Simulation summary

formula; space group; method; remark; top zone-centre optical mode [cm-1]
ordered In0.5Ga0.25Al0.25Sb; Cm; DFT (PBEsol); without LO-TO splitting; 301
KZnAs; P63/mmc; DFT (r2SCAN); without LO-TO splitting; 241
MoCoAgCu; F-43m; PET-OMat-S (machine-learned potential); without LO-TO splitting; 214
ordered In0.25Al0.75P; P-43m; DFT (PBEsol); without LO-TO splitting; 423